Computed values

DFT (r2SCAN) run on SrPt2Si (P6_222) finished: electron-phonon coupling strength = 0.44, relative contribution of the three lowest phonon branches to λ = 21 %, superconducting transition temperature = 0.39 K, T_c (anisotropic) = 0.45 K, Tc (McMillan) = 0.49 K, critical temperature T_c estimated with the Allen–Dynes equation = 0.50 K